Simulation summary

HfSiO4(101)/Mo(110) interface by r2SCAN+rVV10 (remark: this method missed its lab check) => cross-plane DC dielectric constant of the film 11.6
cubic BN(110)/WN(0001) interface by r2SCAN+rVV10 (remark: this method missed its lab check) => cross-plane DC dielectric constant of the film 7.13